First-principles data

Cu1 Lu1 Se2 (P3m1, no. 156)
functional: DD-r2SCANH with spin-orbit coupling
excess of the smallest direct bandgap over the fundamental bandgap at the DD-r2SCANH level: 0.34 eV

zinc-blende BP (F-43m)
functional: DD-r2SCANH
excess of the smallest direct bandgap over the fundamental bandgap at the DD-r2SCANH level: 2.28 eV

silver iodide (AgI) (P3221, no. 154)
functional: DD-r2SCANH with spin-orbit coupling
excess of the smallest direct bandgap over the fundamental bandgap at the DD-r2SCANH level: 0.27 eV

Al2 Cu2 Se1 Te3 (C2, no. 5)
functional: DD-r2SCANH with spin-orbit coupling
excess of the smallest direct bandgap over the fundamental bandgap at the DD-r2SCANH level: 0.00 eV

Mo1 O6 Ra3 (Fm-3m, no. 225)
functional: DD-r2SCANH with spin-orbit coupling
excess of the smallest direct bandgap over the fundamental bandgap at the DD-r2SCANH level: 0.06 eV

Lu1 O8 Tl1 W2 (C2/c, no. 15)
functional: DD-r2SCANH with spin-orbit coupling
excess of the smallest direct bandgap over the fundamental bandgap at the DD-r2SCANH level: 0.09 eV

W3Te2S4 (Fmm2)
functional: DD-r2SCANH with spin-orbit coupling
excess of the smallest direct bandgap over the fundamental bandgap at the DD-r2SCANH level: 0.45 eV

GaIrSe3 (R3m)
functional: DD-r2SCANH with spin-orbit coupling
excess of the smallest direct bandgap over the fundamental bandgap at the DD-r2SCANH level: 0.42 eV